Simulation summary

Crystal; Space group; Case; Method; Remark; Result
triclinic C₁₁H₁₁AgN₂O₃S; P1̄; -; r2SCAN+rVV10; -; "occupation n_2p per N atom 3.2; occupied N 2p band center relative to the valence band maximum -5.45 eV; occupation n_1s per H atom 0.7; occupied H 1s band center relative to the valence band maximum -6.09 eV; occupation n_3p per S atom 1.4; occupied S 3p band center relative to the valence band maximum -6.94 eV"
orthorhombic SrLaAgSe₃; Pnma; -; r2SCAN+rVV10; -; "vibrational free energy F_vib at T = 50 K 20 meV/atom; vibrational free energy F_vib at T = 100 K 14 meV/atom; vibrational free energy F_vib at T = 200 K -13 meV/atom; vibrational free energy F_vib at T = 298 K -51 meV/atom; vibrational free energy F_vib at T = 600 K -213 meV/atom; vibrational free energy F_vib at T = 1000 K -488 meV/atom"
tetragonal Cu₄TeSe₂S; I4̄; -; r2SCAN; -; "CIELAB lightness L* 87; a* coordinate in CIELAB color space -3; colour coordinate b* 67; C* 67"
tetragonal Hf₂AgNi₃Al₂; P4̄m2; -; HSE06; -; density of states within about 0.2 eV of the Fermi energy 0.477 states/eV per atom
cubic Os₂TaAl; Fm3̄m; -; r2SCAN; -; theoretical electronic band gap 0.0 eV
Zn3CdSeS2Te; Cm; -; HSE06; -; heat of formation -0.8 eV atom⁻¹
triclinic Ti₃Ni₃As; P1; spin polarization neglected; r2SCAN; -; "calculated density 6.92 g/cm^3; energy of cohesion 4.96 eV atom⁻¹; density of states at the Fermi energy 0.704 per eV per atom"
InAl3N4; Cm; interstitial N; r2SCAN with HSE06 band edges; -; "transition level ε(+1/+2) measured from the VBM 0.32 eV; transition level ε(+1/+2) measured down from the CBM 3.18 eV; transition level ε(0/+1) measured from the VBM 1.72 eV; transition level ε(0/+1) measured down from the CBM 1.78 eV; transition level ε(-1/0) measured from the VBM 2.42 eV; transition level ε(-1/0) measured down from the CBM 1.08 eV"
Bi4SnTe7; P-3m1; -; r2SCAN and r2SCAN+rVV10; -; ε(0) 105
rhombohedral sodium hexachloropalladate(IV); R3̄; atomically thin sheet, 1-layer slab; rVV10; -; cleavage energy 0.3 J m⁻²
B2 TiRu; Pm3̄m; -; r2SCAN + spin-orbit coupling; The undoped crystal's own electrons and holes change the coefficient by 10 μV/K or more up to 10²¹ per cm³ at 300 K, up to 10²¹ at 600 K and up to 10²¹ at 900 K, and the second set's often at heavier doping and lower temperature too. Those values hang on the overlap, and on giving electrons and holes the same relaxation time. HSE06 gives these bands no gap; "undoped Seebeck coefficient at 300 K in the density-of-states scattering model 4 μV K⁻¹; undoped Seebeck coefficient at 600 K in the density-of-states scattering model 8 μV K⁻¹; undoped Seebeck coefficient at 900 K in the density-of-states scattering model 12 μV K⁻¹"
triclinic C₁₇H₁₀BrNO₃; P1̄; -; r2SCAN+rVV10; -; "effective electron mass along a direction 3° from [010] 2.3 m_e; effective mass of conduction electrons along a direction inclined 2° to the reciprocal lattice vector a* 8.8 m_e"
monoclinic Ni₅Cu₅Zn₂; C2/m; -; r2SCAN; -; heat of formation 0.0 eV atom⁻¹
zinc-blende ZnSe; F4̄3m; substitutional Ru impurity at the Zn site (Ru_Zn); r2SCAN with HSE06 band edges; -; "transition level ε(+1/+2) measured from the VBM 0.48 eV; transition level ε(+1/+2) measured down from the CBM 1.93 eV; transition level ε(0/+1) measured from the VBM 1.11 eV; transition level ε(0/+1) measured down from the CBM 1.30 eV; transition level ε(-1/0) measured from the VBM 1.73 eV; transition level ε(-1/0) measured down from the CBM 0.68 eV"
ScI2; P63mc; -; r2SCAN+rVV10; -; m(Sc) 0.31 μB
Ca2ScGaS5; Cmc21; -; r2SCAN; signs depend on the cell's orientation; "piezoelectric stress coefficient e15 0.29 C/m2; piezoelectric stress coefficient e24 0.05 C/m2; piezoelectric stress coefficient e31 0.34 C/m2; piezoelectric stress coefficient e32 0.23 C/m2; piezoelectric stress coefficient e33 0.51 C/m2"
monoclinic MgNb₂Ir₃Sb₃; Cc; -; r2SCAN; -; "theoretical E_g (direct) 0.81 eV; theoretical E_gap with SO coupling 0.71 eV"
trigonal Na₂Ba₆Mn₂Ta₂O₁₇; P3̄m1; -; r2SCAN+U; -; net magnetic moment μ 0.1 μB per atom
cubic Y₄C₃; I4̄3d; -; r2SCAN; -; "E_above_hull 52 meV/atom; energy of cohesion 6.01 eV atom⁻¹; calculated density 5.32 g/cm^3"
orthorhombic Hf₂ZrCo₄Ge₂Si₂; Immm; -; r2SCAN; -; theoretical electronic band gap 0.0 eV
tetragonal UCoP₂; P4/nmm; under uniaxial strain of +3% in the [001] direction, other dimensions fixed; r2SCAN; doubtful; "E_strain 9.287 meV/atom; uniaxial normal stress (compression negative) 5.980 GPa"
rhombohedral Cd₈S₆SeTe; R3m; -; Stillinger-Weber (force field); -; wavenumber of the lowest-lying optical phonon at the Brillouin zone centre (negative if imaginary) 29.33 cm^-1
triclinic C₁₀H₁₀N₄OS; P1̄; -; r2SCAN+rVV10; -; "shear modulus μ 6.4 GPa; Young's modulus E 16.9 GPa; Poisson's coefficient ν 0.33; calculated density 1.54 g/cm^3; K 12.9 GPa; universal anisotropy 26"
hexagonal TiNb₄S₈; P6₃/mmc; -; r2SCAN; -; net magnetic moment μ 0.0 μB per atom